Crystal, Case, Functional, Structural relaxation energy after a defect of charge 0 captures an electron [eV], Average vibrational quantum for electron capture by a centre of charge 0 [meV], Lower limit on the Huang–Rhys factor for electron capture by a center of charge 0, Classical energy barrier to non-radiative electron capture by the defect in charge state 0 [eV], "Eem (radiative e⁻ capture, initial charge 0) [eV]"
B-Ta2O5, Hf at the Ta position, r2SCAN with HSE06 band edges, 1.20, 52, 23.0, 1.41, 2.61